{"compound": "TaRu5Al4", "space_group": "#123", "method": "r2SCAN meta-GGA", "unit-cell edge length a [Å]": 3.045, "cell length c [Å]": 14.94, "crystal density [g/cm^3]": 9.520, "mean distance to the closest neighbouring atom [Å]": 2.604}
{"compound": "SnV4O12", "space_group": "#5", "system": "positive charge carriers (holes)", "method": "r2SCAN+SOC", "remark": "The holes are so heavy that they may hop rather than move in bands, which the calculation assumes", "S (900 K, doping 1e+18 cm⁻³) [μV/K]": 832, "S (900 K, doping 1e+19 cm⁻³) [μV/K]": 634, "S (900 K, doping 1e+20 cm⁻³) [μV/K]": 436, "S (900 K, doping 1e+21 cm⁻³) [μV/K]": 238}
{"compound": "Zn2Ga2O5", "space_group": "#160", "method": "GGA-PBEsol", "lowest zone-center optical phonon frequency (negative if imaginary) [1/cm]": 63.66}
{"compound": "Ag8Zn", "space_group": "#139", "method": "r2SCAN meta-GGA", "elastic stiffness C11 [GPa]": 155, "elastic stiffness C12 [GPa]": 66.2, "elastic stiffness C13 [GPa]": 95.2, "elastic stiffness C33 [GPa]": 125, "elastic stiffness C44 [GPa]": 44.9, "elastic stiffness C66 [GPa]": 14.5}
{"compound": "Cs8O", "space_group": "#87", "system": "(121)-oriented surface", "method": "r2SCAN meta-GGA", "remark": "perhaps lowered by a distortion", "surface energy σ [J/m2]": 0.01}
{"compound": "hexagonal Mg3BN3", "system": "-0.75% (0001) biaxial strain", "method": "HSE06 hybrid DFT", "lowest zone-center optical phonon frequency (negative if imaginary) [1/cm]": 54.71}
{"compound": "La6CP2Se3", "space_group": "#12", "method": "r2SCAN+rVV10", "ρλ product along the least favorable axis [×10⁻¹⁶ Ω m²]": 31.0}
{"compound": "Ga2GeO5", "space_group": "#58", "method": "r2SCANh", "calculated band gap [eV]": 4.30}
{"compound": "Sc4P2SeS", "space_group": "#119", "method": "r2SCAN meta-GGA", "shear modulus μ [GPa]": 68.0, "Young's modulus (Y) [GPa]": 166, "Poisson coefficient": 0.22, "crystal density [g/cm^3]": 3.87, "K [GPa]": 97.9, "universal anisotropy factor AU": 0.39}
{"compound": "TiCr2Pd9", "space_group": "#123", "method": "r2SCAN meta-GGA", "bulk modulus [GPa]": 172}
{"compound": "TaFeP", "space_group": "#62", "method": "PBEsol+SOC", "electrical resistivity along the a axis at 300 K [μΩ·cm]": 59, "ρb(300 K) [μΩ·cm]": 43, "resistivity ρc at T = 300 K [μΩ·cm]": 59}
{"compound": "Ca2Pd6Ge", "space_group": "#12", "method": "r2SCAN meta-GGA", "average Bader volume of Ca [Å^3]": 13.0, "average Bader volume of Pd [Å^3]": 20.2, "average Bader volume of Ge [Å^3]": 14.8}
{"compound": "Ge0.1Te0.36Se0.54 glass", "method": "r2SCAN meta-GGA", "remark": "a learned potential made the glass", "static dielectric constant ε0": 19.224}
{"compound": "MgZn2S3", "space_group": "#156", "method": "DD-r2SCANH", "calculated band gap [eV]": 4.17}
{"compound": "rock-salt InTe(100) contact to tetragonal Ca4Sb2O(001)", "method": "r2SCAN+rVV10 with HSE06 band edges", "remark": "this method failed a lab check: a barrier's change between two metals on one substrate", "Ec − EF at the interface [eV]": 0.78, "EF − Ev at the interface [eV]": 0.58}
{"compound": "LaYMo2N6", "space_group": "Pm", "system": "-2.4% uniaxial strain along [001]", "method": "M06-HF", "calculated band gap [eV]": 7.93}